DFT results

PdIn$_2$ (No. 70) was studied in DFT-r2SCAN, where its ρ × λ (worst axis) equals 20.1 ×10⁻¹⁶ Ω m². Within DFT-r2SCAN, YAgS$_2$ (No. 156) (remark: signs depend on the cell's orientation) is found to have a linear electro-optic coefficient r$_{22}$ of 3.93 pm/V, a linear electro-optic coefficient r$_{51}$ of -2.57 pm/V, a linear electro-optic coefficient r$_{13}$ of -0.92 pm/V and a linear electro-optic coefficient r$_{33}$ of 0.45 pm/V.